Calculated properties

formula & symmetry & method & result \\
\hline
barium uranate (BaUO₄) & Pbcm & DFT-r2SCAN & stiffness matrix element C44 40.6 GPa; stiffness matrix element C55 43.3 GPa; stiffness matrix element C66 21.7 GPa \\
Zn₃Fe₈GaO₁₆ & Pm & r²SCAN+U & stiffness matrix element C44 93.6 GPa; stiffness matrix element C55 89.2 GPa; stiffness matrix element C66 53.6 GPa; stiffness matrix element C15 -0.7 GPa; stiffness matrix element C25 -0.9 GPa; stiffness matrix element C35 -3.2 GPa \\